At the r2SCAN and r2SCAN+rVV10 level, Al4Sb3As (P-43m) (remark: signs depend on the cell's orientation) shows a Pockels tensor component r41 (electronic part) of 2.15 pm/V.